Computed values

With HSE12, we obtain for rubidium copper cobalt telluride (RbCuCoTe2) in #119 a largest atomic spin magnetic moment of 2.581 μ_B.
Calculations on m-MgB12C2 (at 300 K) with DFT-r2SCAN yield a phonon thermal conductivity in the a direction inside one 100 nm grain of 22 W m-1 K-1, a lattice thermal conductivity κ_L of an individual 100 nm crystallite along the b axis of 14 W m-1 K-1 and an intragranular κ_lat along the c axis (grain size 100 nm) of 21 W m-1 K-1.
Calculations on Cu3GaTe4 in R3m with r2SCAN+rVV10 yield a calculated energy gap including spin-orbit interaction of 0.00 eV.
With DFT-r2SCAN, we obtain for Mg2Zr in I4/mmm a maximum local spin magnetic moment μ_spin within a sphere of 0.51 μ_B.
With r2SCAN+rVV10, we obtain for C12H26Br2CaN6O8 in #2 an average electron effective mass of 3.40 mₑ.
Calculations on cesium cerium indium chloride (Cs2CeInCl6) in #59 with r2SCAN+U yield a first-neighbor distance r(Ce–Cl) of 2.73 angstrom, a first-neighbor distance r(In–Cl) of 3.05 angstrom and a first-neighbor distance r(Cs–Cl) of 3.53 angstrom.
With HISS+SOC, we obtain for the InAlPSb(010) surface in #9 (8.5 Å film) a calculated energy band gap of 1.84 eV.
Calculations on MgHfCu4 in F-43m with MS0 yield a ΔE_f of -0.19 eV atom⁻¹.
With DFT-r2SCAN, we obtain for the Ti-Mo compound Ti2Mo5 in #166 a lightness in the CIE L*a*b* color space of 83, a redness (a*) of 0.00, a b* of 3 and a CIELAB chroma C* of 3.
With r2SCAN+SOC, we obtain for electrons as charge carriers in strontium bismuth oxide (SrBi2O4) in #166 a maximum S²σ/τ at 300 K of 19 ×10¹⁰ W/(m K² s), a maximum S²σ/τ at 600 K of 36 ×10¹⁰ W/(m K² s) and a maximum S²σ/τ at 900 K of 46 ×10¹⁰ W/(m K² s).
With DFT-r2SCAN, we obtain for gadolinium iridium boride (GdIr3B2) in #191 a modulus of rigidity (G) of 143 GPa and a modulus of elasticity in tension of 363 GPa.
Calculations on the Ca-Pt-Au compound Ca4PtAu2 in #166 with DFT-r2SCAN yield a reflectivity at 450 nm of 41 %, a reflectivity at 550 nm of 58 %, a reflectivity at 633 nm of 70 % and a reflectivity at 650 nm of 71 %.
With r2SCAN+rVV10, we obtain for AgIn2AsS2 in #119 an Ag root mean square displacement (1D RMSD) at 298 K of 0.196 angstrom, an In root mean square displacement (1D RMSD) at 298 K of 0.119 angstrom, an As root mean square displacement (1D RMSD) at 298 K of 0.111 angstrom and a S root mean square displacement (1D RMSD) at 298 K of 0.129 angstrom.
Calculations on Ba2AuO2I in #166 with DFT-PBEsol yield a minimum optical phonon frequency ω_min at the Γ point (imaginary modes negative) of 41.94 cm-1, a relative permittivity ε_r (electronic contribution, averaged over directions) of 4.200, a Tr(κ_L)/3 at 300 K of 2.590 W m-1 K-1, a phonon thermal conductivity perpendicular to the c-axis at 300 K of 2.770 W m-1 K-1, a lattice thermal conductivity parallel to c (300 K) of 2.230 W m-1 K-1 and an isotropic average of the lattice thermal conductivity tensor at 300 K in the absence of isotopic disorder of 2.594 W m-1 K-1.
Calculations on Y2TaNbSi2 in P-4m2 with DFT-PBEsol yield a minimum optical phonon frequency ω_min at the Γ point (imaginary modes negative) of 126.3 cm-1.
With DFT-r2SCAN, we obtain for ordered Cd0.2Zn0.8O in #119 (remark: signs depend on the cell's orientation) a NLO coefficient d31 of 44.8 pm/V.
With r2SCAN+U, we obtain for GaCrF6 in R-3 a net magnetization of 0.38 μB/atom.
Calculations on LuTaO4 (lutetium tantalate) in #13 with DFT-HSE06 yield a minimum optical phonon frequency ω_min at the Γ point (imaginary modes negative) of 85.29 cm-1.
Calculations on zirconium gold nitride (Zr3AuN) in #221 with DFT-HSE06 yield a DOS within ~0.4 eV of E_F of 0.462 states/eV per atom, a Hill-averaged shear modulus G_H of 94.36 GPa, a polycrystalline Young's modulus (Hill) of 239.6 GPa, an elastic stiffness coefficient c11 of 335.3 GPa, an elastic stiffness coefficient c12 of 92.30 GPa and an elastic stiffness coefficient c44 of 79.61 GPa.
With r2SCAN+rVV10, we obtain for Pa-3 PdAs2(100) on P-4m2 Si3Ge(210) [diamond structure (310)] a shortest interatomic distance across the interface of 2.34 angstrom and an interface dipole barrier of 0.32 eV.
Calculations on CaAgSn2 in Cmcm with DFT-r2SCAN yield an average partial charge on calcium by Bader partitioning of 1.37 e, an average partial charge on silver by Bader partitioning of -0.50 e and an average partial charge on tin by Bader partitioning of -0.44 e.
Calculations on the Y-Ni-Ga-Sn compound Y3NiGa3Sn2 in #189 with DFT-r2SCAN yield a 400–700 nm absorption cross section per volume of a sphere in water in the small-particle limit of 11 μm²/μm³ and a 700–1350 nm absorption cross section per volume of a sphere in water in the small-particle limit of 4.7 μm²/μm³.
Calculations on ordered ZrSe0.5S1.5 in #31 with r2SCAN+SOC (remark: The undoped crystal's own electrons and holes change the coefficient by 10 μV/K or more up to 10¹⁸ per cm³ at 900 K, and the second set's often at heavier doping and lower temperature too. Those values hang on the gap, and on giving electrons and holes the same relaxation time. r2SCAN usually makes a gap too narrow. HSE06 gives these bands a gap of 1.45 eV) yield a S (undoped, 600 K) of 30 μV K⁻¹.
With r2SCAN with HSE06 band edges, we obtain for hydrogen at an interstitial site in InNbO4 (indium niobate) in #12 (remark: further charges may be stable) a number of unpaired electrons in the +1 charge state of 0.00, a number of unpaired electrons in the 0 charge state of 1 and a number of unpaired electrons in the -1 charge state of 0.00.